Computed values

## spinel CdCr2O4 (Fd-3m)
r2SCAN+U results
cell volume (Z = 8): 641.8 Å³

## RuVO2F6 (Pc)
r2SCAN+U results
cell volume: 287.6 Å³
number of formula units Z: 2

## SrMg2Mo3O12 (R-3c)
DFT-r2SCAN results
cell volume (hexagonal axes, 108 atoms): 1812 Å³

## Sc3Pd2Ga9 (Immm)
DFT-r2SCAN results
cell volume (Z = 2): 467.0 Å³

## TaCo2Cu (P3m1)
DFT-PBEsol results
cell volume: 51.07 Å³
number of atoms in the cell: 4

## SnGeSi14 (P-42m)
PET-OMat-S (machine-learned potential) results
cell volume: 342.2 Å³
number of atoms in the cell: 16

## MgCdZn3S5 (R3m)
DFT (LDA) results
cell volume (hexagonal axes, 30 atoms): 606.2 Å³

## GaAlN2 (P3m1)
DFT-PBEsol results
cell volume: 43.75 Å³
number of formula units Z: 1
volume per atom: 10.94 Å³